As measured, HfO2 (phase not stated) has a thermal conductivity of 1.73 W/(m K) (ceramic), a thermal conductivity of 1.67 W/(m K) (311 K) and a thermal conductivity of 1.73 W/(m K) (ceramic, density 9.0 g/cm3). With PBEsol, we obtain for t-HfO₂ a κ_l,avg (300 K) of 4.908 W/(m·K), a phonon thermal conductivity perpendicular to the c-axis at 300 K of 5.346 W/(m·K), a lattice contribution to the c-axis thermal conductivity at 300 K of 4.032 W/(m·K) and an average lattice thermal conductivity of the isotopically pure crystal at 300 K of 4.912 W/(m·K).
Calculations on V₂CSe₂ in P3̄m1 with r2SCAN+rVV10 yield a layer exfoliation energy of 25.8 meV/Å^2, an E_exf of 43 meV per atom, a monolayer density of states at the Fermi level of 0.20 per eV per atom, an energy overlap between the valence and conduction bands of a single layer of 0.34 eV and a work function W of the 2D sheet of 5.14 eV.
Calculations on TiAl₃(101) [I4/mmm] on a ZnSb₂O₆(100) [P4₂/mnm] substrate with r2SCAN+rVV10 with HSE06 band edges (remark: this method failed a lab check: a barrier's change between two metals on one substrate) yield a barrier height Φ_Bn of -0.631 eV and a barrier height Φ_Bp of 3.44 eV.
With r2SCAN+rVV10, we obtain for Cs2K2OBr2 in I4/mmm a m_e* (DOS) of 0.40 m_e, an effective conduction band density of states (300 K) of 6.3e+18 cm⁻³, an energy difference between the first and second conduction bands of 0.60 eV, a m_h* of 2.2 m_e, a density-of-states mass m_d* for holes of 6.4 m_e and a N_v at 300 K of 4.1e+20 cm⁻³.
Calculations on ZrPd₉Al₂ intermetallic in P4/mmm with r2SCAN (remark: metallic, and in good metals electrons carry most of the heat) yield a B/G of 2.82, a speed of sound (longitudinal) of 5.13 km/s, a transverse elastic wave velocity v_t of 2.52 km/s, an average elastic wave velocity v_m of 2.83 km/s, a Debye temperature θ_D of 342 K and a minimum lattice thermal conductivity κ_min of 0.93 W/(m·K).
With r2SCAN, we obtain for Zr₃Ge₂Sn in P3m1 an enthalpy of formation of 0.1 eV/atom.
With HSE06, we obtain for CuPt₂S₄ (copper platinum sulfide) in P2/m a calculated direct gap E_g^dir of 1.52 eV, a calculated SOC-corrected band gap of 1.03 eV, a density ρ of 7.67 g/cm³ and a formation energy with respect to competing phases of -4 meV per atom.
With optB86b-vdW, we obtain for AuGa2Te4 in R-3m a volume of 29 Å³/atom.
Calculations on Y₃AsS in P2₁/m with OFR2 yield an electronic DOS in a window of about ±0.2 eV centered on the Fermi energy of 0.669 states/eV per atom.
With HSE06, we obtain for CsHoMnCl₆ (cesium holmium manganese chloride) in P312 (remark: 4f moments left out) a size of the largest magnetic moment inside any manganese atomic sphere of 4.51 μB.
Calculations on Hf₄AlP (hafnium aluminum phosphide) in I422 with r2SCAN yield a σ_abs/V for a small spherical nanoparticle in water at λ = 400–700 nm of 14 μm²/μm³ and a σ_abs/V for a small spherical nanoparticle in water at λ = 700–1350 nm of 5.2 μm²/μm³.
With r2SCAN+rVV10, we obtain for C₈H₁₀N₄NiO₆ in P2₁/c an O–H nearest-neighbor distance of 0.98 angstrom, a N–H nearest-neighbor distance of 1.02 angstrom, a C–H nearest-neighbor distance of 1.07 angstrom, a C–O nearest-neighbor distance of 1.27 angstrom, a C–N nearest-neighbor distance of 1.31 angstrom and a smallest carbon–carbon separation d_min of 1.37 angstrom.
Calculations on GdSbO₄ in P2/c with PET-OMat-S (machine-learned potential) yield a bulk elastic modulus of 112 GPa.
Calculations on MgMn₂C (magnesium manganese carbide) in R3m with PBEsol+SOC yield an electronic DOS in a window of about ±0.2 eV centered on the Fermi energy of 0.645 states/eV per atom, a highest spin magnetic moment among all atomic sites of 2.221 μB and a largest magnitude of the atomic orbital moment μ_L of 0.025 μB.
Calculations on the (111) FeSi-type RuSi surface (top layer Ru, then 3 Si, from the bulk band edges) with HSE06 yield a surface ionization energy of 5.0 eV.
With HSE06 + SOC, we obtain for conduction electrons in SrMg₂Bi₂ intermetallic in P3̄m1 a thermopower S with 1e+18 carriers/cm³ at 300 K of -174 μV/K, a thermopower S with 1e+19 carriers/cm³ at 300 K of -168 μV/K, a thermopower S with 1e+20 carriers/cm³ at 300 K of -120 μV/K and a thermopower S with 1e+21 carriers/cm³ at 300 K of -37 μV/K.